With r2SCAN meta-GGA, we obtain for Ca4PtO6 (R-3c) a r2SCAN gap without the coupling of 2.86 eV.

Calculations on PS2 (C2) with r2SCAN+rVV10 yield a gap slope with pressure of -94.6 meV/GPa, a calculated gap slope with log volume of 1.36 eV, a calculated least direct gap slope with log volume of 0.42 eV and a hydrostatic bulk modulus of 14.4 GPa.